DFT results

We ran r²SCAN on SmPd2Ga (Pnma) (remark: 4f moments left out) and found that its total spin moment is 0.00 μB/formula unit.
When MnPt5 (Cmmm) is calculated with r²SCAN, the total spin moment is 5.18 μB/formula unit.
We ran GGA-PBEsol on Al<sub>2</sub>Mn (P4/mmm, No. 123) (remark: other calculations of this phase find no net moment) and found that its total spin moment is 1.17 μB/formula unit.
We ran r2SCAN+U+rVV10 on VO<sub>2</sub>H (P-1, No. 2) and found that its total spin moment is 0.00 μB/formula unit.
When Fe<sub>3</sub>Ge (Pm-3m, No. 221) is calculated with r²SCAN, the total spin moment is 7.83 μB/formula unit.
We ran r²SCAN on SnAlNi<sub>14</sub> (P4/mmm, No. 123) (remark: the magnetic order is undecided) and found that its total spin moment is 8.01 μB/formula unit.
When NaCuMnTe2 (P3m1) is calculated with HSE (remark: other calculations of this phase find no net moment), the total spin moment is 5.0 μB/formula unit.
We ran r2SCAN+rVV10 on AuBr (Cmme, No. 67) and found that its total spin moment is 0.00 μB/formula unit.
We ran r2SCAN+rVV10 on NiAs-type TiSb (remark: the magnetic order is undecided) and found that its total spin moment is 0.00 μB/formula unit.
We ran r²SCAN on Pt<sub>2</sub>NiCo (Cmmm, No. 65) and found that its total spin moment is 3.82 μB/formula unit.
We ran revPBE on VNbO4 (Cmmm) (remark: other calculations of this phase find no net moment) and found that its total spin moment is 1.84 μB/formula unit.
We ran r²SCAN on Nb8CoSi3 (P4/mcc) and found that its total spin moment is 0.00 μB/formula unit.
We ran r²SCAN on SbTeO<sub>5</sub>F (Imma, No. 74) and found that its total spin moment is 0.00 μB/formula unit.
When PuCaCsBr<sub>6</sub> (P-31c, No. 163) is calculated with r2SCAN+rVV10, the total spin moment is 5.00 μB/formula unit.
When Mo<sub>3</sub>S<sub>7</sub> (C2, No. 5) is calculated with r2SCAN+rVV10, the total spin moment is 0.00 μB/formula unit.
When GaIn<sub>7</sub>O<sub>12</sub> (R-3, No. 148) is calculated with r²SCAN, the total spin moment is 0.00 μB/formula unit.
When NiMnLiGe (F-43m, No. 216) is calculated with r²SCAN, the total spin moment is 4.0 μB/formula unit.
We ran r2SCAN-L on inverse Heusler CoMn<sub>2</sub>Ge (F-43m, No. 216) (remark: doubtful) and found that its total spin moment is 3.0 μB/formula unit.
We ran r²SCAN on CrLaBa<sub>3</sub>O<sub>6</sub> (R-3c, No. 167) (remark: another spin order may be lower) and found that its total spin moment is 3.00 μB/formula unit.
We ran r²SCAN on Na2Ba2(O2)3 (P21/c) and found that its total spin moment is 0.00 μB/formula unit.
We ran r2SCANh on Ga<sub>15</sub>Ag<sub>16</sub>SbTe<sub>8</sub>S<sub>24</sub> (P1, No. 1) and found that its total spin moment is 0.00 μB/formula unit.
We ran HSE on CoNi (Pnma) and found that its total spin moment is 2.66 μB/formula unit.
When IrNiGe (Pnma, No. 62) is calculated with r²SCAN, the total spin moment is 0.35 μB/formula unit.
We ran GGA-PBEsol on Cr2IrB2 (P4/mbm) and found that its total spin moment is 0.00 μB/formula unit.